With WC, we obtain for P substituting for S (next to 1 Cu and 3 Sc) in YSc4CuS8 [R3m] (1 in 16) (remark: doubtful: it includes the strain energy of another functional's geometry) a substitution energy of 2.85 eV. With DFT-HSE06, we obtain for Rh-site Au (Au<sub>Rh</sub>) in Zr<sub>5</sub>Rh<sub>2</sub>Pt [Fmmm] (1/8 substitution) a substitution energy of 0.95 eV. Calculations on Sr-site Ag (Ag<sub>Sr</sub>) in SrCa<sub>2</sub>WN<sub>4</sub> [Pmn2<sub>1</sub>] (1/4 substitution) with DFT (LDA) (remark: doubtful: it includes the strain energy of another functional's geometry) yield a substitution energy of 4.97 eV. Calculations on Ru-site vanadium (site 1 of 2) in PbSnRu<sub>2</sub>O<sub>6</sub> [R3] (1/6 substitution) with r2SCAN+rVV10 yield a substitution energy of -4.58 eV. With PET-MAD-S 1.6 (machine-learned potential), we obtain for Si-site Ga (Ga<sub>Si</sub>) in Ca<sub>2</sub>Pd<sub>3</sub>Si [R-3m] (1/4 substitution) a substitution energy of 0.11 eV. Calculations on Se-site I (I<sub>Se</sub>) (site 1 of 2) in Hg<sub>2</sub>Zn<sub>3</sub>S<sub>3</sub>Se<sub>2</sub> [R3m] (1/8 substitution) with DFT-HSE06 (remark: doubtful: it includes the strain energy of another functional's geometry) yield a substitution energy of 1.37 eV. Calculations on C-site B (B<sub>C</sub>) in MgSc<sub>2</sub>CSb [P2/m] (1/6 substitution) with DFT-PBEsol yield a substitution energy of 0.66 eV. Calculations on Sc substituting for Ca in Ca2Zn7Al [P-4m2] (1 in 8) with DFT-HSE06 yield a substitution energy of 0.09 eV. With BEEF-vdW, we obtain for Y substituting for Sc in ScTiCo2 [P4/mmm] (1 in 8) (remark: doubtful: it includes the strain energy of another functional's geometry) a substitution energy of 0.80 eV. Calculations on Ga-site Si (Si<sub>Ga</sub>) (site 5 of 8) in Ga<sub>8</sub>P<sub>2</sub>As<sub>5</sub>Sb [Pm] (1/16 substitution) with DFT (LDA) (remark: doubtful: it includes the strain energy of another functional's geometry) yield a substitution energy of 1.13 eV. With MACE-MPA-0 (machine-learned potential), we obtain for P-site Sn (Sn<sub>P</sub>) in Ag<sub>3</sub>PSe<sub>4</sub> [P-43n] (1/4 substitution) a substitution energy of -0.82 eV. Calculations on Co substituting for Mn in MnNi3 [P63/mmc] (1 in 6) with MACE-MPA-0 (machine-learned potential) yield a substitution energy of 0.46 eV. Calculations on Sb substituting for Se in Pt5S8Se2 [P-3m1] (1 in 6) with rev-vdW-DF2 (remark: doubtful: it includes the strain energy of another functional's geometry) yield a substitution energy of 0.76 eV. Calculations on Si substituting for Zn (site 2 of 5) in ZnS [Cm] (1 in 15) with SevenNet-0 (machine-learned potential) yield a substitution energy of 1.99 eV. With DFT-r2SCAN, we obtain for In-site Mn (Mn<sub>In</sub>) in InVO<sub>4</sub>-V (1/4 substitution) (remark: doubtful: two programs disagree under PBEsol) a substitution energy of -0.15 eV. With AM05, we obtain for Sc-site Zr (Zr<sub>Sc</sub>) in YScAl<sub>4</sub> [F-43m] (1/8 substitution) (remark: doubtful: it includes the strain energy of another functional's geometry) a substitution energy of -0.18 eV.